First-principles data

trigonal Ba$_{3}$HfZr$_{2}$O$_{9}$ in P$\bar{3}$m1, no. 164 by HSE06 → unit cell volume 220.1 Å³, number of atoms in the cell 15, volume per atom 14.67 Å³
rhombohedral In$_{3}$GaTe$_{6}$ in R3, no. 146 by r2SCAN → unit cell volume (hexagonal axes) 946.1 Å³, number of atoms in the cell 30
monoclinic Ru$_{5}$Ge in P2/m, no. 10 by r2SCAN → unit cell volume (6 atoms) 82.66 Å³, volume per atom 13.78 Å³
tetragonal BaFeP in P4/nmm, no. 129 by r²SCAN+rVV10 → unit cell volume (6 atoms) 153.8 Å³
monoclinic Na$_{4}$Sr$_{2}$GeP$_{4}$ in Cc, no. 9 by r²SCAN+rVV10 → unit cell volume 1087 Å³, number of formula units Z 4, volume per atom 24.70 Å³
tetragonal HfIr$_{2}$Au in P4/mmm, no. 123 by r2SCAN → unit cell volume (Z = 1) 63.96 Å³
Hf3In in P63/mmc by SCAN → unit cell volume (8 atoms) 168.0 Å³
EuMg5 in P6/mmm by r2SCAN → unit cell volume 160.4 Å³, number of atoms in the cell 6, volume per atom 26.73 Å³
BiAsSe3 in R3m by r²SCAN+rVV10 → unit cell volume (hexagonal axes, 15 atoms) 389.4 Å³
HTB-FeF$_{3}$ in Cmcm, no. 63 by r²SCAN+U → unit cell volume 713.3 Å³, number of formula units Z 12
scheelite-type CaWO$_{4}$ by PET-OMat-S (machine-learned potential) → unit cell volume 325.6 Å³, number of formula units Z 4
orthorhombic SiGe$_{3}$O$_{8}$ in Immm, no. 71 by PBEsol → unit cell volume 216.8 Å³, number of formula units Z 2
hexagonal RbAuTe$_{2}$ in P6$_{3}$/mmc, no. 194 by r2SCAN → unit cell volume 268.1 Å³, number of atoms in the cell 8, volume per atom 33.51 Å³
orthorhombic Ga$_{3}$In$_{2}$P$_{4}$Sb in Imm2, no. 44 by HSE06 → unit cell volume 480.4 Å³, number of atoms in the cell 20
tetragonal ZnSb$_{2}$O$_{4}$ in P4$_{2}$/mbc, no. 135 by r2SCAN → unit cell volume (28 atoms) 435.7 Å³, volume per atom 15.56 Å³
Ba2TaSbO6 in R3 by r2SCAN → unit cell volume (hexagonal axes) 485.4 Å³, number of formula units Z 3
hexagonal Ca$_{2}$PtGe$_{3}$ in P6/mmm, no. 191 by r2SCAN → unit cell volume (12 atoms) 262.0 Å³
monoclinic Fe$_{2}$O$_{2}$(TeO$_{3}$) in P2$_{1}$/c, no. 14 by r²SCAN+U → unit cell volume (Z = 4) 404.5 Å³
tetragonal SrPbHf$_{2}$O$_{6}$ in P4/mmm, no. 123 by SCAN → unit cell volume 137.7 Å³, number of formula units Z 1
orthorhombic La$_{2}$NiFeSi$_{4}$ in Amm2, no. 38 by PET-OMat-S (machine-learned potential) → unit cell volume 290.2 Å³, number of formula units Z 2
AlIn3Ga2As2P4 in C2 by PET-OMAD-S (machine-learned potential) → unit cell volume (Z = 2) 564.8 Å³, volume per atom 23.54 Å³
RbLiBr2 in P4/nmm by PBEsol → unit cell volume (8 atoms) 240.0 Å³
CsTlCoBr4 in P21/m by r²SCAN+U+rVV10 → unit cell volume 474.6 Å³, number of atoms in the cell 14
hexagonal K$_{3}$SmGa$_{3}$B$_{12}$S$_{12}$I in P6$_{3}$22, no. 182 by RPBE → unit cell volume 1439 Å³, number of formula units Z 2
hexagonal Sc$_{2}$AsSe in P6$_{3}$/mmc, no. 194 by PBEsol → unit cell volume (8 atoms) 159.4 Å³
orthorhombic Rb$_{2}$CuInCl$_{6}$ in Fmm2, no. 42 by r²SCAN+rVV10 → unit cell volume (40 atoms) 1074 Å³
orthorhombic HfBi$_{2}$Sb in Cmc2$_{1}$, no. 36 by r2SCAN → unit cell volume 429.4 Å³, number of formula units Z 4
tetragonal spinel LiZnNbO$_{4}$ in P4$_{3}$22, no. 95 by r²SCANh → unit cell volume 306.6 Å³, number of atoms in the cell 28
rhombohedral BaPdAg$_{2}$In$_{4}$ in R$\bar{3}$m, no. 166 by PET-MAD-S 1.6 (machine-learned potential) → unit cell volume (hexagonal axes, 24 atoms) 588.1 Å³
triclinic Os$_{3}$Al$_{2}$Ge$_{3}$ in P$\bar{1}$, no. 2 by r2SCAN → unit cell volume (Z = 2) 242.2 Å³
B2 YCu by PET-OMAD-S (machine-learned potential) → unit cell volume (Z = 1) 40.14 Å³, volume per atom 20.07 Å³
cubic LiMoOsIr in F$\bar{4}$3m, no. 216 by r²SCAN+rVV10 → unit cell volume (16 atoms) 217.6 Å³